Calculated properties

We ran TASK on monoclinic TaAl2C2 [C2/m, monoclinic] (C2/m site ordering) and found that its electronic DOS in a window of about ±0.4 eV centered on the Fermi energy is 0.248 states/eV per atom. When SrAl2S4 [I422] (+1.6% biaxial strain in the (110) plane) is calculated with QSGW, the calculated lowest direct band-gap energy E_dir is 5.955 eV. We ran r2SCAN meta-GGA on tetragonal Al5MnZr [P4/mmm, tetragonal] and found that its unscreened Drude plasma energy is 2.87 eV, its minimum unscreened plasma energy over polarizations is 2.34 eV, its ħω of the lowest plasmon is 16.64 eV, its localised surface plasmon Q factor (−ε1/ε2) for 633 nm light is 0.09, its solar absorptance of an opaque sample is 43 % and its visible transmittance T_vis at a film thickness of 10 nm is 24 %. When C10H12MnN2O8S2 [P21/c] is calculated with r2SCAN+rVV10, the effective hole mass along a direction tilted 3° from the normal to the b–c plane is 14 mₑ and the b-axis hole mass mh,b is 48 mₑ. We ran r2SCAN meta-GGA on orthorhombic Al5CuCoLa [Imm2, orthorhombic] and found that its elastic modulus c44 is 56.8 GPa, its elastic modulus c55 is 66.2 GPa and its elastic modulus c66 is 86.6 GPa. We ran r2SCAN meta-GGA on CaLa3VO8 [Cmcm] (remark: has imaginary modes; without LO-TO splitting) and found that its highest optical phonon frequency at Γ is 856 cm⁻¹. We ran r2SCAN meta-GGA on AlFe on amorphous Al2O3 (remark: a learned potential made the glass) and found that its workfunction of the detached gate metal is 4.07 eV and its rigid work of separation is 1.57 J/m². When cubic AlRuCoMn [F-43m, cubic] is calculated with r2SCAN meta-GGA, the intraband plasma frequency is 3.19 eV, the rms electron group velocity at EF is 3.56 ×10⁵ m/s and the ρ0 × λ is 18.5 ×10⁻¹⁶ Ω m². We ran r2SCAN meta-GGA on Pb substituting for Al (6-fold site) in Y3Ag2Al7 [C2/m] (1 in 21) and found that its electronic DOS in a window of about ±0.4 eV centered on the Fermi energy is 0.318 states/eV per atom. We ran r2SCAN meta-GGA on tetragonal IrFe4 [I4/m, tetragonal] and found that its modulus of elasticity in shear is 88 GPa and its Young's modulus of elasticity is 230 GPa. When tetragonal CdZnHf2 [P4/mmm, tetragonal] is calculated with SCAN (remark: doubtful: the average over energy may be far from the value at the Fermi level itself, and can even change the other way), the electronic DOS in a window of about ±0.2 eV centered on the Fermi energy is 0.766 states/eV per atom. We ran SevenNet-0 (machine-learned potential) on magnetite (Fe3O4) (under uniaxial strain of +3% in the [001] direction) and found that its minimum optical phonon frequency ω_min at the Γ point (imaginary modes negative) is -443.4 cm⁻¹. We ran DFT (PBEsol) on MgLa3O [Pmmm] and found that its cell volume per atom is 26 Å3/atom. We ran HSE06 hybrid DFT on electrons in HoAuSn [F-43m] and found that its maximum power factor divided by relaxation time at 300 K is 15 ×10¹⁰ W/(m K² s), its maximum power factor divided by relaxation time at 600 K is 37 ×10¹⁰ W/(m K² s) and its maximum power factor divided by relaxation time at 900 K is 60 ×10¹⁰ W/(m K² s). When tetragonal Ba4P2Se [I4_1/amd, tetragonal] is calculated with r2SCAN and r2SCAN+rVV10 (remark: has imaginary modes), the high-frequency relative permittivity is 6.25, the RI is 2.50, the optical birefringence is 0.123, the sub-gap reflectivity R is 0.184, the optical polarizability is 41.1 Å³ per formula unit and the highest polar longitudinal optical phonon frequency is 277 cm⁻¹. When a self-trapped electron polaron in zinc-blende GaN [F-43m, cubic] is calculated with r2SCAN meta-GGA (remark: no self-trapped carrier was found), the self-trapping energy is 0.00 eV.